Calculated properties

| Crystal | Space group | Theory | Result |
|---|---|---|---|
| Sr2YCu2AlO7 | Ima2 | r2SCAN | electron mass parallel to the c-axis 0.70 m_e; electron effective mass along the b axis 0.70 m_e |
| C10H8Cu2N8 | P2_1/c | r2SCAN+rVV10 | electron effective mass along the b axis 2.0 m_e; effective mass m_n* for electrons 4° away from the c axis 2.3 m_e; conduction-band effective mass 4° off the bc-plane normal 6.8 m_e |
| Tl4Sc3USe8 | R-3m | r2SCAN+rVV10 | effective mass of electrons in the (001) plane 0.98 m_e; electron mass parallel to the c-axis 0.55 m_e |
| C9H16B10O | P-1 | r2SCAN+rVV10 | effective electron mass along a direction 9° from [010] 4.7 m_e; conduction-band effective mass 12° off the bc-plane normal 11 m_e |
| C13H19N3O5 | P2_1 | r2SCAN+rVV10 | electron effective mass along the b axis 7.0 m_e; effective mass of electrons along the crystallographic a axis 8.2 m_e |
| Eu2Mg(BO3)2 | C2/m | r2SCAN | m_e* at 23° from [101] 0.86 m_e; electron effective mass along the b axis 0.98 m_e; m_e* at 2° from [10−1] 1.4 m_e |
| LiMn4O8 | P2_12_12_1 | r2SCAN+U | electron mass parallel to the c-axis 3.2 m_e; effective mass of electrons along the crystallographic a axis 4.8 m_e; electron effective mass along the b axis 5.7 m_e |
| RbKCdSn | Amm2 | r2SCAN | effective mass of electrons along the crystallographic a axis 0.31 m_e; electron effective mass along the b axis 0.62 m_e; electron mass parallel to the c-axis 1.6 m_e |
| Ni3TiSb2(PO4)6 | R3 | r2SCAN+U | effective mass of electrons in the (001) plane 2.5 m_e; electron mass parallel to the c-axis 1.6 m_e |
| CsNaNp2Cl8 | C2/m | r2SCAN+rVV10 | electron effective mass along the b axis 7.1 m_e; effective mass m_n* for electrons 16° away from the c axis 32 m_e; conduction-band effective mass 16° off the bc-plane normal 35 m_e |
| SrCa2ZnO4 | Cmcm | r2SCAN | effective mass of electrons along the crystallographic a axis 0.40 m_e; electron mass parallel to the c-axis 0.41 m_e; electron effective mass along the b axis 0.50 m_e |
| AuIn5Te8 | C2 | r2SCAN+rVV10 | electron m* at 5° relative to the a–b plane normal 0.12 m_e; electron mass 5° off the a-axis 0.13 m_e; electron effective mass along the b axis 0.18 m_e |